Compound; Space group; Theory; Energy above hull (E_hull) [meV per atom]; Cohesive energy of the solid [eV atom⁻¹]; Electronic density of states at the Fermi level N(E_F) [per eV per atom]; Unenhanced Sommerfeld coefficient γ [mJ/(mol K²)]; Volumetric mass density [g cm⁻³]; Formation enthalpy with spin-orbit coupling [eV atom⁻¹]
Sc6Ni2Te; Immm; DFT (r2SCAN); 87; 4.42; 0.66; 13.95; 4.56; -0.451